{"compound": "SbBiSe2Te", "space_group": "R3m", "method": "PBE+D3(BJ)", "unit cell volume (hexagonal axes) [Å³]": 432.8, "number of formula units Z": 3}
{"compound": "WRu2Al8", "space_group": "C2/m", "method": "PET-MAD-S 1.6 (machine-learned potential)", "volume of the conventional unit cell (22 atoms) [Å³]": 316.7, "volume per atom [Å³]": 14.40}
{"compound": "LiAlGeSe4", "space_group": "I-4", "method": "HSEsol", "cell volume (14 atoms) [Å³]": 336.1}
{"compound": "HgCdS2", "space_group": "P6_3mc", "method": "Stillinger-Weber (force field)", "unit cell volume [Å³]": 199.9, "number of formula units Z": 2, "volume per atom [Å³]": 24.98}
{"compound": "CuMnTeO6", "space_group": "Pc", "method": "r2SCAN+U", "unit-cell volume (18 atoms) [Å³]": 186.3}
{"compound": "LaAgSb2", "space_group": "P4/nmm", "method": "PET-OMAD-S (machine-learned potential)", "volume of the unit cell (8 atoms) [Å³]": 203.8, "volume per atom [Å³]": 25.47}
{"compound": "MgZn2Te3", "space_group": "Cmc2_1", "method": "MACE-MPA-0 (machine-learned potential)", "unit cell volume (24 atoms) [Å³]": 755.6}
{"compound": "Pb4PtSe2Te3", "space_group": "I4mm", "method": "r2SCAN+rVV10", "unit-cell volume (Z = 2) [Å³]": 581.4}
{"compound": "PdSe", "space_group": "P63/mmc", "method": "PBEsol", "volume of the conventional unit cell (Z = 2) [Å³]": 71.33, "volume per atom [Å³]": 17.83}
{"compound": "SnGe2Si21", "space_group": "Cm", "method": "PBEsol", "volume of the unit cell [Å³]": 994.6, "number of formula units Z": 2, "volume per atom [Å³]": 20.72}
{"compound": "Rb2CuBr6", "space_group": "C2/c", "method": "r²SCAN", "volume of the unit cell [Å³]": 1367, "number of formula units Z": 4}
{"compound": "La3CSb", "space_group": "P4/mbm", "method": "r²SCAN", "unit cell volume (10 atoms) [Å³]": 279.4, "volume per atom [Å³]": 27.94}
{"compound": "Sr2NiI", "space_group": "P21/m", "method": "PBEsol", "unit-cell volume [Å³]": 253.3, "number of atoms in the cell": 8}
{"compound": "LaCo2Ga5", "space_group": "Immm", "method": "PBEsol", "volume of the unit cell [Å³]": 262.9, "number of atoms in the cell": 16}
{"compound": "TaRe2Ga", "space_group": "P4/mmm", "method": "SCAN", "unit cell volume [Å³]": 59.69, "number of formula units Z": 1, "volume per atom [Å³]": 14.92}
{"compound": "HgZnO2", "space_group": "Cmmm", "method": "PBE", "volume of the conventional unit cell [Å³]": 253.6, "number of formula units Z": 4}
{"compound": "Ca3Ga2O6", "space_group": "I4/mmm", "method": "LDA", "conventional cell volume [Å³]": 260.8, "number of atoms in the cell": 22}
{"compound": "Ir2CuAl", "space_group": "P3m1", "method": "PBE", "unit cell volume [Å³]": 55.66, "number of formula units Z": 1}
{"compound": "LiAgGa2S4", "space_group": "I-4", "method": "PBEsol", "conventional cell volume (16 atoms) [Å³]": 325.2}
{"compound": "GdRu4Si3B", "space_group": "P4/nmm", "method": "PBE", "unit cell volume (Z = 2) [Å³]": 252.5, "volume per atom [Å³]": 14.03}
{"compound": "Ni2InSn", "space_group": "Fm-3m", "method": "PET-OMat-S (machine-learned potential)", "unit cell volume (Z = 4) [Å³]": 252.4}
{"compound": "Mg4SSeTe2", "space_group": "R3m", "method": "HSE06", "cell volume V (hexagonal axes) [Å³]": 693.1, "number of atoms in the cell": 24, "volume per atom [Å³]": 28.88}
{"compound": "B2 MgSc", "space_group": "Pm-3m", "method": "PBE", "unit cell volume (2 atoms) [Å³]": 46.47}
{"compound": "Zr2NiSi", "space_group": "P21/m", "method": "r²SCAN", "unit cell volume (Z = 2) [Å³]": 139.8}
{"compound": "NiAg", "space_group": "P6_3/mmc", "method": "MACE-MPA-0 (machine-learned potential)", "volume of the unit cell [Å³]": 58.35, "number of formula units Z": 2}
{"compound": "wurtz-kesterite Li2ZnGeSe4", "method": "r²SCAN", "conventional cell volume (Z = 2) [Å³]": 375.2}
{"compound": "ScNb4S8", "space_group": "P6_3/mmc", "method": "r²SCAN", "unit cell volume [Å³]": 503.6, "number of formula units Z": 2, "volume per atom [Å³]": 19.37}
{"compound": "In6Te3Se2S", "space_group": "Cm", "method": "PBE+D3(BJ)", "unit cell volume (24 atoms) [Å³]": 672.5, "volume per atom [Å³]": 28.02}
{"compound": "GdPtCu3Be", "space_group": "R3m", "method": "r²SCAN", "unit cell volume (hexagonal axes) [Å³]": 251.1, "number of atoms in the cell": 18}
{"compound": "BaCdPt", "space_group": "P4/nmm", "method": "PBEsol", "conventional cell volume (Z = 2) [Å³]": 156.6}
{"compound": "CsRbOsO2F4", "space_group": "Cm", "method": "LDA", "unit-cell volume [Å³]": 287.1, "number of formula units Z": 2}
{"compound": "Ba3Au2Zn2As4", "space_group": "C2/m", "method": "PET-MAD-S 1.6+D3(BJ) (machine-learned potential)", "volume of the unit cell [Å³]": 566.6, "number of atoms in the cell": 22}